Crystal & Space group & Method & Result \\
\hline
KO₆Te₂Y & #62 & r2SCANh & calculated smallest direct gap 4.18 eV \\
BiLi₃Sb₂Sr₂Yb & #38 & HSE06 & calculated smallest direct gap 1.16 eV; calculated energy gap including spin-orbit interaction 0.82 eV; calculated spin-orbit-corrected direct band-gap energy 0.82 eV \\
Ba4WO7 & C2/c & HSE06 & calculated smallest direct gap 3.94 eV; ρ 6.71 g/cm3; energy relative to the most stable decomposition products 9 meV/atom \\
Cu₂F₂O & #15 & HSE06 & calculated smallest direct gap 3.98 eV; ρ 5.29 g/cm3; energy relative to the most stable decomposition products -12 meV/atom \\
Cs₂F₄Zn & #139 & HSE06 & calculated smallest direct gap 7.98 eV \\
AsBrTe & #12 & HSE06 & calculated smallest direct gap 1.52 eV \\
CoF₅K₂ & #47 & HSE06 & calculated smallest direct gap 4.06 eV \\
orthorhombic perovskite O₃ScY & - & HSE06 & calculated smallest direct gap 6.34 eV \\